Simulation summary

hafnium tantalum arsenide Hf₃TaAs (Pm3̄m, No. 221) / HSE06 / lowest ω_opt(Γ) (< 0 if imaginary): -68.97 cm-1
Hf (hafnium) (Im3̄m, No. 229) / MS0 / D(E) averaged from about 0.4 eV below to about 0.4 eV above E_F: 1.758 states/eV per atom
Mn-Co-Os-Al compound MnCoOsAl (F4̄3m, No. 216) / r²SCAN / atomic volume: 13 Å^3/atom
Pd-In compound Pd₂In (Pnma, No. 62), (001) surface plane / r²SCAN / surface energy per unit area: 1.3 J/m^2
cubic GaAs(100) with an orthorhombic Cs₂S₃(010) overlayer / r2SCAN+rVV10 / work per unit area to separate the interface into two free surfaces: 0.558 J/m^2 / shortest distance across the interface: 2.32 Å / interfacial dipole energy: -2.40 eV
lanthanum yttrium manganese silicide LaYMn₄Si₄ (Cmmm, No. 65) / HSE06 / D(E) averaged from about 0.2 eV below to about 0.2 eV above E_F: 0.287 states/eV per atom / degree of spin polarisation around E_F: -37.67 % / maximum site-projected spin moment: 4.138 μB
Mg₅Se₄S (Immm, No. 71) / r²SCAN / 4p-projected electron count per Se site in the occupied bands: 5.4 / band center ε_4p − E_VBM of occupied Se states: -2.18 eV / 3p-projected electron count per S site in the occupied bands: 5.5 / band center ε_3p − E_VBM of occupied S states: -2.51 eV
Sc₂SbS (R3̄m, No. 166) / SCAN / atomic volume: 21 Å^3/atom
molybdenum rhodium silicide MoRhSi (Pnma, No. 62), (111) surface plane / r²SCAN / vacuum work function: 4.5 eV
K3Mg2CoF9 (P-3m1) / r2SCAN+U / atomic volume: 13 Å^3/atom
iron copper sulfide FeCu₄S₄ (I4̄2m, No. 121), +1% uniaxial strain parallel to [001] / HSE06 / D(E) averaged from about 0.2 eV below to about 0.2 eV above E_F: 0.262 states/eV per atom / degree of spin polarisation around E_F: 92.38 % / maximum site-projected spin moment: 3.603 μB / energy difference ΔE with respect to the unstrained lattice: 0.333 meV/atom / uniaxial tensile stress (negative in compression): 0.589 GPa
Sc-Hf-Ni-Ga compound ScHfNi₂Ga₄ (Amm2, No. 38) / r²SCAN / ρλ product along the least favorable axis: 54.4 ×10⁻¹⁶ Ω m²
DyAuSn (P63mc) / r²SCAN / D(E_F) with spin-orbit interaction: 0.12 per eV per atom
W-Ni-Ir compound WNi₂Ir (Pmmn, No. 59) / r²SCAN / computed E_gap with SO coupling: 0.00 eV
NiCu7Zn4 (P-1) / r²SCAN / ⟨V_Bader⟩(Ni): 12.2 Å³ / ⟨V_Bader⟩(Cu): 12.0 Å³ / ⟨V_Bader⟩(Zn): 11.9 Å³
Rh-Zn-In compound Rh₂ZnIn₂ (Immm, No. 71) / r²SCAN / EFG V_zz (In): -8.98 ×10²¹ V/m² / asymmetry parameter of the electric field gradient at In: 0.46 / In quadrupolar coupling constant C_Q (absolute value): 168 MHz / highest pure quadrupole resonance frequency of indium: 27.4 MHz